Computed values

Compound & Symmetry & System & Functional & Remark & Result \\
\hline
Cs2IrO2F4 & C2/m & - & r²SCAN & - & O quadrupolar coupling constant CQ (absolute value) 5.95 MHz; highest O NQR frequency 1.74 MHz; electric field gradient Vzz at F 19.2 ×10²¹ V/m²; asymmetry parameter η of the F EFG tensor 0.08 \\
Ba4Rh3ZrO12 & R-3m & - & HSE & - & highest Rh on-site moment magnitude within atom-centered spheres 0.56 μ_B; highest O on-site moment magnitude within atom-centered spheres 0.12 μ_B \\
InSb₂Se₄I & C2/m & - & r²SCAN & - & volumetric mass density 5.69 g/cm³; energy relative to competing phases 27 meV atom⁻¹; cohesive energy of the solid 2.77 eV/atom \\
BaRhZn₃ & Pm3̄m & - & r²SCAN & - & V/N 23.0 A^3/atom \\
LiSr₃IrO₆ & C2/c & (110) face, top layer Sr, then O, from the bulk band edges & HSE & - & surface electron affinity 1.47 eV \\
Ca2FeAl2Si4BO16 & P-1 & - & r2SCAN+U & - & bulk-to-shear modulus ratio 1.75; longitudinal elastic wave velocity (vl) 8.14 km/s; S-wave velocity VS 4.63 km/s; mean sound speed 5.15 km/s; Debye characteristic temperature 693 K; minimum lattice contribution to the thermal conductivity 2.0 W m-1 K-1 \\
Co₂PtSn & I4̄m2 & double counting: fixed, kelvin: 600 & r2SCAN+DMFT at 600 K with a fixed double counting, paramagnetic & - & paramagnetic DMFT band gap 0.0 eV \\
Ag₃AsO₃ & R3c & - & WC & - & formation energy per atom -0.51 eV/atom \\
ScRh₄Ga₃ & R3̄m & neutral Sc on the Rh site (14-fold site), 32-atom supercell, referenced to the pure elements & SCAN+rVV10 & doubtful: it includes the strain energy of another functional's geometry & defect formation enthalpy ΔHf 0.53 eV \\
Ba2Ni2PdO5 & I-4m2 & - & r²SCAN & - & V/N 15.6 A^3/atom \\
MnCrO₃ & P1̄ & - & r2SCAN+U & - & average on-site force constant of Mn 295 N/m; average on-site force constant of Cr 342 N/m; average on-site force constant of O 222 N/m \\
BiNiSe & Pmn2₁ & - & r²SCAN & - & shear modulus G 39.9 GPa; Young modulus 103 GPa; Poisson's ratio σ 0.29; volumetric mass density 9.22 g/cm³; bulk modulus (K) 81.7 GPa; universal anisotropy factor AU 0.09 \\